DFT results

| Crystal | Space group | Theory | Result |
|---|---|---|---|
| B2Cd3O8Pt | C2/m, monoclinic | r²SCAN | unit cell volume (28 atoms) 325.9 Å³ |
| CuLi2Pb | F-43m, cubic | rVV10 | unit cell volume (Z = 4) 277.6 Å³; volume per atom 17.35 Å³ |
| NaNbO6Sc2 | P4mm, tetragonal | SevenNet-l3i5 (machine-learned potential) | volume of the unit cell 136.5 Å³; number of formula units Z 1 |
| BrCuHgS | Pmma, orthorhombic | r²SCAN+rVV10 | volume of the unit cell (Z = 4) 375.7 Å³; volume per atom 23.48 Å³ |